We ran DFT-r2SCAN on MgHfIrAl in F-43m, No. 216 and found that its CBM effective mass is 1.25 m_e. We ran DFT-r2SCAN on La2Ce2Au3Ga in Pmm2 (1 + 1 superlattice) (remark: doubtful: it includes the strain energy of another functional's geometry) and found that its heat of formation is -0.8 eV per atom. When Zr6Sn2C in Fm-3m, No. 225 is calculated with DFT-r2SCAN, the imaginary part of the interband dielectric function at 3 eV is 19 and the imaginary part of the interband dielectric function at 5 eV is 12. When KSr3Cu4Cl12 in R32, No. 155 is calculated with r2SCAN+U+rVV10, the K 3p electron count per atom (filled states) is 6.0, the occupied K 3p band center relative to the Fermi level is -12.70 eV, the Cu 3d electron count per atom (filled states) is 9.7, the occupied Cu 3d band center relative to the Fermi level is -1.99 eV, the Cl 3p electron count per atom (filled states) is 5.7 and the occupied Cl 3p band center relative to the Fermi level is -2.86 eV. We ran PET-OMAD-S (machine-learned potential) on Mg2SnS3O in Cm (+5.4% shear strain between [001] and [010]) and found that its softest optical mode frequency at q = 0 (negative if unstable) is 73.97 cm⁻¹. We ran DFT-r2SCAN on CaPt2B in P6222, No. 180 and found that its worst-axis resistivity scaling figure of merit ρ0 × λ is 27.2 ×10⁻¹⁶ Ω m². When Nb on Sn's site next to a vacancy of Sn in rutile SnO2 in P42/mnm is calculated with DFT-HSE06 (remark: Nb_Sn–v_Sn can rearrange into a lower defect), the metastable (-/2-) thermodynamic transition level above the valence band edge is 1.66 eV and the metastable (-/2-) thermodynamic transition level below the conduction band edge is 1.18 eV. We ran r2SCAN+rVV10 on Ag2InAsTe4 in I-4, No. 82 and found that its energy separation between the two highest valence bands is 0.53 eV. We ran DFT-HSE06 on PdS2O7 (palladium(II) disulfate) in I4/m, No. 87 and found that its calculated min. direct gap is 2.38 eV and its calculated band gap including spin-orbit coupling is 2.39 eV. When Y2MgZn4Ga3 in P-4m2 is calculated with DFT-r2SCAN, the imaginary part of the interband dielectric function at 0.5 eV is 61, the imaginary part of the interband dielectric function at 0.75 eV is 33, the imaginary part of the interband dielectric function at 1 eV is 25, the imaginary part of the interband dielectric function at 1.25 eV is 21, the imaginary part of the interband dielectric function at 1.5 eV is 25 and the imaginary part of the interband dielectric function at 2 eV is 21. We ran r2SCAN+rVV10 on a-(Al2O3)0.366(La2O3)0.26(HfO2)0.374 (remark: a learned potential made the glass) and found that its average Born dynamical charge of aluminum is 2.75 e, its average Born dynamical charge of hafnium is 4.58 e, its average Born dynamical charge of lanthanum is 4.05 e and its average Born dynamical charge of oxygen is -2.22 e. When Hf2Ge in I4/mcm, No. 140 (biaxial ε∥ = -1%, (001) plane) is calculated with DFT-r2SCAN, the mean atomic volume is 19 Å³ per atom. We ran r2SCAN+SOC on CrNiPd2 in P4/mmm, No. 123 and found that its orbital contribution to the Ni magnetic moment with spins oriented along the c axis is 0.053 Bohr magnetons, its orbital contribution to the Pd magnetic moment with spins oriented along the c axis is 0.007 Bohr magnetons, its Ni orbital magnetic moment (spin quantization axis along a) is 0.059 Bohr magnetons and its Pd orbital magnetic moment (spin quantization axis along a) is 0.006 Bohr magnetons. We ran DFT-HSE06 on Cd_C in 4H-carborundum (Wyckoff site 2b, x = 1/3, y = 2/3, z = 0.44) (remark: further charges may be stable) and found that its (0/-) thermodynamic transition level above the valence band edge is 2.62 eV, its (0/-) thermodynamic transition level below the conduction band edge is 0.52 eV, its (-/2-) thermodynamic transition level above the valence band edge is 3.04 eV and its (-/2-) thermodynamic transition level below the conduction band edge is 0.10 eV. When MnRhAs6 in C2/m, No. 12 is calculated with DFT-r2SCAN, the density of states at the Fermi energy is 0.30 per eV per atom. We ran r2SCAN with HSE06 band edges on Mg vacancy in MgSnO3 in R3c and found that its no. of unpaired electrons for defect charge -1 is 1 and its no. of unpaired electrons for defect charge -2 is 0.00. When P63/mmc Mg(0001) on Pm-3m VIr3(111) is calculated with r2SCAN+rVV10, the work of interfacial separation is 3.12 J/m2, the minimum distance across the interface d_min is 2.57 angstrom and the junction contact potential is -1.64 eV. We ran HISS+SOC on InGa5B2As8 in R3m, No. 160 and found that its calculated energy gap is 0.3 eV. We ran DFT-r2SCAN on Bi6TcO12 in P-1, No. 2 and found that its hole eff. mass (c direction) is 1.7 m_e and its hole effective mass along a direction 20° from [110] is 36 m_e. When MnPSe4 in C2/m (at 600 K) is calculated with r2SCAN+rVV10, the third-order anharmonic force in classically sampled thermal configurations as a percent of the harmonic force is 24, the percentage contribution of four-phonon processes to the scattering of heat-carrying phonons is 8 and the percentage contribution of tunneling to thermal conductivity is 4. When electrons in CaZn7O8 in P3m1 is calculated with HSE06+SOC, the S at carrier concentration 1e+18 cm⁻³ and T = 300 K is -327 μV K⁻¹, the S at carrier concentration 1e+19 cm⁻³ and T = 300 K is -146 μV K⁻¹ and the S at carrier concentration 1e+20 cm⁻³ and T = 300 K is -40 μV K⁻¹. We ran DFT-r2SCAN on BaCu3O4 in Cmmm, No. 65 (+1.5% [001] uniaxial strain) and found that its softest optical mode frequency at q = 0 (negative if unstable) is 107.1 cm⁻¹. We ran DFT-HSE06 on CaHf15O31 in P1, No. 1 and found that its calculated band gap including spin-orbit coupling is 4.90 eV. We ran DFT-r2SCAN on TiTaNb2 in Pmmm and found that its crystal density is 9.713 g cm⁻³, its ⟨dNN⟩ is 2.839 angstrom, its lattice parameter a is 3.279 angstrom, its b-axis lattice constant is 4.635 angstrom, its c-axis length is 4.664 angstrom and its average nearest-neighbor distance at the 8-coordinate Nb site is 2.845 angstrom.